First-principles data

Li3Mg22TiGe13 (R3); DFT (r2SCAN); total magnetic moment 0.00 μB per formula unit
γ′-trinickel aluminide; DFT-PBE; total magnetic moment 0.70 μB per formula unit
tetragonal Pd2ScSi2 (I4/mmm); DFT (r2SCAN); total magnetic moment 0.00 μB per formula unit
MgFe2O4 (R-3m); DFT (r2SCAN); total magnetic moment 0.00 μB per formula unit
CuFCl (F-43m); hybrid DFT (HSE06) (remark: another spin order may be lower); total magnetic moment 1.00 μB per formula unit
full-Heusler GaFeCo2; optB88-vdW; total magnetic moment 5.01 μB per formula unit
trigonal FeCoCuF6 (P321); PBE+U (remark: another spin order may be lower); total magnetic moment 2.00 μB per formula unit
tetragonal VO9H4P2 (P4/ncc); r2SCAN+U; total magnetic moment 0.00 μB per formula unit
orthorhombic Ir3La2Si2 (Amm2); DFT-PBE; total magnetic moment 0.00 μB per formula unit
monoclinic AuNi3 (C2/m); TM (remark: another spin order may be lower); total magnetic moment 1.80 μB per formula unit
CoRu3GeSi3 (R3); hybrid DFT (HSE06) (remark: another spin order may be lower); total magnetic moment 1.01 μB per formula unit
tetragonal Ru2VZr (P4/mmm); DFT (r2SCAN) (remark: another spin order may be lower); total magnetic moment 1.03 μB per formula unit
tetragonal W2KO6 (P4/mmm); DFT (r2SCAN); total magnetic moment 0.00 μB per formula unit
monoclinic GaCoPt (C2/m); DFT-PBEsol (remark: another spin order may be lower); total magnetic moment 1.07 μB per formula unit
MnFe2Si (P4/mmm); DFT-PBEsol; total magnetic moment 5.45 μB per formula unit
orthorhombic MnNaKF4 (Amm2); DFT (r2SCAN); total magnetic moment 0.00 μB per formula unit
tetragonal Pd5CuTi2 (I4/mmm); WC (remark: other calculations of this phase find no net moment); total magnetic moment 0.98 μB per formula unit
triclinic Co3Mg2O8 (P-1); r2SCAN+U; total magnetic moment 0.00 μB per formula unit
tetragonal Ga4Ti2Te (P4/nmm); r2SCAN+rVV10; total magnetic moment 0.00 μB per formula unit
monoclinic Cu2VO7As (Cc); r2SCAN+U; total magnetic moment 0.00 μB per formula unit
rhombohedral Co2LiTeO6 (R3); r2SCAN+U (remark: the magnetic order is undecided); total magnetic moment 3.0 μB per formula unit
BaCrNiAs2 (I-4m2); TM; total magnetic moment 1.98 μB per formula unit
triclinic Ni2Pd13 (P-1); HISS; total magnetic moment 7.47 μB per formula unit
Mg6Ni3Mn2O12 (C2); r2SCAN+U; total magnetic moment 6.00 μB per formula unit
rhombohedral CuRu5V3Ge (R3m); DFT (r2SCAN); total magnetic moment 0.00 μB per formula unit
trigonal FeLi2O2 (P-3m1); DFT-PBEsol (remark: another spin order may be lower); total magnetic moment 4.0 μB per formula unit
tetragonal Al3Rh4Mg (P4/mmm); DFT (r2SCAN); total magnetic moment 0.00 μB per formula unit
Mo9Ni7P6 (P-1); DFT (r2SCAN); total magnetic moment 0.00 μB per formula unit
tetragonal PtKSi (P4/nmm); DFT (r2SCAN); total magnetic moment 0.00 μB per formula unit
Fe2Co (P-3m1); PBEsol+SOC; total magnetic moment 6.79 μB per formula unit
trigonal TiLi2As2 (P-3m1); r2SCAN+rVV10; total magnetic moment 0.00 μB per formula unit
monoclinic H3O5KS (P21/c); r2SCANh; total magnetic moment 0.00 μB per formula unit